## intermetallic Rb2Au (P4_2/mnm, No. 136)
r²SCAN results
cell volume V: 342.9 Å³
number of formula units Z: 2

## LaPrZn6Si4 (P6/mmm)
GGA-PBEsol results
conventional cell volume (12 atoms): 207.2 Å³

## C6H5BrN2 (P-1, No. 2)
PET-MAD-S 1.6+D3(BJ) (machine-learned potential) results
unit cell volume: 348.0 Å³
number of atoms in the cell: 28

## KAlVCl6 (P-31c)
r²SCAN+U+rVV10 results
cell volume V (18 atoms): 461.2 Å³

## SrNiIrAs2 (I-4m2)
r²SCAN results
volume of the conventional unit cell: 194.0 Å³
number of atoms in the cell: 10
volume per atom: 19.40 Å³

## Au
optB86b-vdW results
cell volume (4 atoms): 69.92 Å³

## Ce2SbO2 (I4/mmm, No. 139)
r²SCAN results
unit cell volume: 208.2 Å³
number of atoms in the cell: 10

## CdO2 (Cmce)
r²SCAN results
volume of the unit cell: 146.3 Å³
number of atoms in the cell: 12
volume per atom: 12.19 Å³

## Janus PtSSe
LDA results
unit cell volume (Z = 1): 53.88 Å³

## cadmium gallium lead arsenide (CdGa2PbAs4) (I-42m, No. 121)
PBE0-1/3 results
unit-cell volume: 411.7 Å³
number of formula units Z: 2

## Ag3Cu2NiSn2 (Pmm2)
r²SCAN results
cell volume V: 130.0 Å³
number of formula units Z: 1

## NbAu2Co (P4/mmm)
GGA-PBEsol results
conventional cell volume: 61.84 Å³
number of formula units Z: 1
volume per atom: 15.46 Å³

## ordered In0.8Ga0.2N (Imm2, No. 44)
LDA results
unit cell volume (20 atoms): 287.9 Å³

## ordered ScSe0.5Te0.5 (R-3m, No. 166)
MACE-MPA-0 (machine-learned potential) results
cell volume V (hexagonal axes, 12 atoms): 276.7 Å³
volume per atom: 23.06 Å³

## magnesium beryllium phosphide (MgBe2P2) (P-3m1, No. 164)
HSE results
unit cell volume: 70.95 Å³
number of atoms in the cell: 5
volume per atom: 14.19 Å³

## intermetallic CuAl4 (Immm, No. 71)
GGA-PBEsol results
volume of the unit cell (Z = 2): 150.5 Å³

## calcium ruthenium selenide (CaRu2Se5) (Pc, No. 7)
r²SCAN results
conventional cell volume (Z = 4): 657.9 Å³
volume per atom: 20.56 Å³

## Cu3Au-type Pt3Mn
CHGNet 0.3.0 (machine-learned potential) results
volume of the unit cell (4 atoms): 60.94 Å³

## intermetallic MgLaCuZn (F-43m, No. 216)
GGA-PBEsol results
unit cell volume (Z = 4): 325.8 Å³

## intermetallic Sc2MoGa3 (R-3m, No. 166)
r²SCAN-L results
conventional cell volume (hexagonal axes): 315.0 Å³
number of atoms in the cell: 18

## MgMnSSe (R3m)
GGA-PBEsol results
remark: not the ground state
cell volume (hexagonal axes): 220.4 Å³
number of atoms in the cell: 12
volume per atom: 18.37 Å³

## copper lanthanum scandium oxide (CuLaScO4) (I4mm, No. 107)
GGA-PBEsol results
cell volume: 167.2 Å³
number of atoms in the cell: 14
volume per atom: 11.94 Å³

## Ba2NbZrO6 (P4/mmm)
PET-MAD-S 1.6 (machine-learned potential) results
unit cell volume (Z = 1): 143.2 Å³
volume per atom: 14.32 Å³

## Cs2SiF6 (Fm-3m, No. 225)
GGA-PBE results
unit cell volume: 729.7 Å³
number of formula units Z: 4

## Ti4AlC2O (P-6m2, No. 187)
HSE results
cell volume (Z = 1): 93.56 Å³
volume per atom: 11.69 Å³

## In2Ga2AsSb3 (R-3m)
GGA-PBEsol results
conventional cell volume (hexagonal axes): 577.9 Å³
number of formula units Z: 3

## cesium rubidium oxide (CsRbO) (Pmmn, No. 59)
r²SCAN+rVV10 results
cell volume (6 atoms): 172.8 Å³
volume per atom: 28.80 Å³

## intermetallic IrPtCu2Al2 (Fmm2, No. 42)
PET-OMAD-S (machine-learned potential) results
unit cell volume: 338.7 Å³
number of atoms in the cell: 24
volume per atom: 14.11 Å³

## molybdenum oxide (MoO3) (P-42_1m, No. 113)
PBE0 results
unit cell volume (Z = 4): 225.0 Å³

## tin platinum molybdenum sulfide (SnPtMo2S8) (P-6m2, No. 187)
rVV10 results
volume of the conventional unit cell: 240.7 Å³
number of formula units Z: 1
volume per atom: 20.06 Å³

## lutetium thorium hydride (LuTh2H6) (I4/mmm, No. 139)
r²SCAN+rVV10 results
unit cell volume (18 atoms): 224.1 Å³

## hexagonal Gd2O3 (P-3m1)
GGA-PBEsol results
volume of the unit cell (Z = 1): 69.39 Å³